GeBi2Se2Te2 (space group R-3m) / optB88-vdW / cell volume V (hexagonal axes): 639.7 Å³ / number of formula units Z: 3
Li$_{5}$SbO$_{5}$ (space group C2/m, #12) / PET-OMat-S (machine-learned potential) / unit cell volume: 220.3 Å³ / number of formula units Z: 2
Hf$_{3}$Rh$_{6}$Zn$_{2}$Ga (space group Immm, #71) / DFT (r2SCAN) / unit-cell volume (Z = 2): 363.7 Å³
Ba$_{2}$Zn$_{3}$GaSn$_{4}$ (space group P$\bar{4}$m2, #115) / r²SCAN+SOC / unit cell volume: 259.4 Å³ / number of atoms in the cell: 10